formula	space group	theory	electronic specific heat coefficient [mJ/(mol K²)]
rhombohedral MgVBr6	R-3	PBEsol+DMFT	74.656